Simulation summary

Sn₃O₄ in P2₁/c by r2SCAN+U+rVV10 -> total spin moment 0.00 μB per formula unit
MnGa in P213 by DFT-LDA (remark: another spin order may be lower) -> total spin moment 2.89 μB per formula unit
CuCd2(PO4)2 in P-1 by DFT (PBE) -> total spin moment 0.00 μB per formula unit
VSe₂ in P6₃mc by r2SCAN+D3(BJ) (remark: another spin order may be lower) -> total spin moment 1.07 μB per formula unit